{"formula": "diindium pentatelluride(I)", "sg": "#9", "xc": "r²SCAN+rVV10", "unit-cell volume [Å³]": 983.9, "number of formula units Z": 4}
{"formula": "Hg₃TeSe₂", "sg": "#36", "xc": "PET-OMAD-S (machine-learned potential)", "volume of the unit cell [Å³]": 735.6, "number of formula units Z": 4, "volume per atom [Å³]": 30.65}
{"formula": "vysotskite (palladium sulfide)", "xc": "r²SCAN", "unit cell volume (Z = 8) [Å³]": 278.2}
{"formula": "MoRuGe₂", "sg": "#4", "xc": "PET-OMAD-S (machine-learned potential)", "cell volume (Z = 2) [Å³]": 116.5, "volume per atom [Å³]": 14.56}
{"formula": "NiTi₂", "sg": "#225", "xc": "SevenNet-0 (machine-learned potential)", "cell volume V (Z = 4) [Å³]": 200.5, "volume per atom [Å³]": 16.71}
{"formula": "Fe₉Si", "sg": "#88", "xc": "r²SCAN", "unit-cell volume (40 atoms) [Å³]": 462.4, "volume per atom [Å³]": 11.56}
{"formula": "InAuI2", "sg": "C2/m", "xc": "B1WC", "cell volume V (Z = 2) [Å³]": 304.2}
{"formula": "La₅GeTe₄", "sg": "#87", "xc": "r²SCAN+rVV10", "volume of the conventional unit cell [Å³]": 666.0, "number of atoms in the cell": 20, "volume per atom [Å³]": 33.30}
{"formula": "Ba₂IrO₃", "sg": "#71", "xc": "PBEsol", "unit cell volume (12 atoms) [Å³]": 203.2}
{"formula": "B2 AuZn", "sg": "Pm-3m", "xc": "PET-OMat-S (machine-learned potential)", "unit cell volume [Å³]": 32.33, "number of formula units Z": 1}
{"formula": "Sc₄PtCd", "sg": "#216", "xc": "r²SCAN", "volume of the conventional unit cell [Å³]": 2106, "number of atoms in the cell": 96, "volume per atom [Å³]": 21.94}
{"formula": "K₃SbS₂Se₂", "sg": "#42", "xc": "PBEsol", "conventional cell volume [Å³]": 962.1, "number of formula units Z": 4}
{"formula": "alpha-cristobalite silica", "sg": "#92", "xc": "PET-MAD-S 1.6 (machine-learned potential)", "unit cell volume [Å³]": 172.4, "number of formula units Z": 4}
{"formula": "ZrSi₅N₈", "sg": "#82", "xc": "PBE", "unit cell volume [Å³]": 300.5, "number of formula units Z": 2}
{"formula": "NaCl-type thorium monocarbide", "xc": "PBEsol", "cell volume V (8 atoms) [Å³]": 148.4}
{"formula": "ferroelectric sodium nitrite", "xc": "PBEsol", "cell volume V (8 atoms) [Å³]": 106.2}
{"formula": "eta-carbide W₃Mn₃C", "xc": "r²SCAN", "unit cell volume [Å³]": 1429, "number of atoms in the cell": 112}
{"formula": "Mg₄Au₃As", "sg": "#166", "xc": "PET-MAD-S 1.6 (machine-learned potential)", "unit cell volume (hexagonal axes) [Å³]": 435.5, "number of atoms in the cell": 24}
{"formula": "Mg3Pt2ZnSi2", "sg": "P3m1", "xc": "HSE06", "cell volume V [Å³]": 130.5, "number of formula units Z": 1}
{"formula": "InSb₃Te₆", "sg": "#11", "xc": "r²SCAN+rVV10", "volume of the unit cell (20 atoms) [Å³]": 682.6}
{"formula": "silver(II) oxide", "sg": "#131", "xc": "HSE06", "unit-cell volume (4 atoms) [Å³]": 58.40, "volume per atom [Å³]": 14.60}
{"formula": "Zr₂NbB₄", "sg": "#71", "xc": "r²SCAN", "cell volume V [Å³]": 161.9, "number of atoms in the cell": 14, "volume per atom [Å³]": 11.57}
{"formula": "Ba₂Sr₂Mg₄SiGe₃", "sg": "#107", "xc": "r²SCAN", "cell volume V [Å³]": 659.3, "number of formula units Z": 2}
{"formula": "Na₂LiAs", "sg": "#194", "xc": "PET-MAD-S 1.6+D3(BJ) (machine-learned potential)", "unit-cell volume [Å³]": 166.1, "number of atoms in the cell": 8}
{"formula": "NbW₂Mo₈", "sg": "#12", "xc": "HSE06", "unit cell volume (22 atoms) [Å³]": 344.6}
{"formula": "CaCu₂GaAl", "sg": "#119", "xc": "PBEsol+D3(BJ)", "unit cell volume (Z = 2) [Å³]": 166.3}
{"formula": "yttrium scandium aluminum garnet", "sg": "#230", "xc": "r²SCAN", "unit cell volume (160 atoms) [Å³]": 1875, "volume per atom [Å³]": 11.72}
{"formula": "NbMnCoGa", "sg": "F-43m", "xc": "PBEsol", "volume of the unit cell [Å³]": 202.6, "number of atoms in the cell": 16}
{"formula": "CaCuGa", "sg": "#62", "xc": "r²SCAN", "volume of the conventional unit cell (12 atoms) [Å³]": 231.8}
{"formula": "CaZr4P5", "sg": "R-3m", "xc": "r²SCAN", "unit cell volume (hexagonal axes) [Å³]": 585.9, "number of formula units Z": 3, "volume per atom [Å³]": 19.53}
{"formula": "Ag₂AlF₅", "sg": "#123", "xc": "PBEsol", "cell volume V (Z = 1) [Å³]": 110.1}
{"formula": "Y₃ScPt₄Sb₄", "sg": "#215", "xc": "PBEsol", "conventional cell volume [Å³]": 271.8, "number of atoms in the cell": 12}